At the revPBE+D3(BJ) level, SnGePAs in #8 shows a conventional cell volume of 163.5 Å³, a number of formula units Z of 2 and a volume per atom of 20.44 Å³. At the MACE-MPA-0 (machine-learned potential) level, Pb2STe in P4/mmm shows a volume of the unit cell (4 atoms) of 127.0 Å³ and a volume per atom of 31.76 Å³. At the HSE06+D3 level, vacancy-ordered layered perovskite Cs3Bi2Br9 shows a conventional cell volume (Z = 1) of 520.4 Å³. According to SevenNet-l3i5 (machine-learned potential), Ca2RhF8 in #12 has a unit cell volume (Z = 2) of 311.7 Å³. According to DFT-PBEsol, Ba2Si3Ge in #44 has a unit cell volume of 305.4 Å³ and a number of atoms in the cell of 12. According to AM05, chalcopyrite CdGeAs2 in #122 has a volume of the unit cell of 404.6 Å³, a number of atoms in the cell of 16 and a volume per atom of 25.29 Å³. According to r2SCAN+SOC, SnSi4 in #141 has a unit cell volume of 454.7 Å³ and a number of formula units Z of 4. At the DFT-r2SCAN level, Zr2FeH5 in #130 shows a volume of the unit cell of 270.7 Å³ and a number of formula units Z of 4. According to B3LYP, scheelite-type NaIO4 has a conventional cell volume (24 atoms) of 358.8 Å³ and a volume per atom of 14.95 Å³. According to DFT-PBEsol, Mg3Co4Si4 in #217 has a cell volume V (22 atoms) of 319.2 Å³ and a volume per atom of 14.51 Å³. According to DFT-r2SCAN, NbMo2C3 in #190 has a unit-cell volume of 128.8 Å³, a number of formula units Z of 2 and a volume per atom of 10.73 Å³. At the HISS level, Y2Rh2In in #71 shows a volume of the unit cell (10 atoms) of 211.2 Å³. According to DFT-PBEsol, Cd4Mg2S3Se3 in #156 has a unit cell volume (12 atoms) of 307.5 Å³. At the DFT-r2SCAN level, In2AsBi in #122 shows a unit cell volume (16 atoms) of 530.0 Å³. According to DFT-r2SCAN, rock-salt LaN in #225 has a volume of the conventional unit cell (Z = 4) of 149.4 Å³. According to revTPSS, In2AlGaP2Sb2 in #6 has a cell volume V of 217.2 Å³, a number of atoms in the cell of 8 and a volume per atom of 27.15 Å³.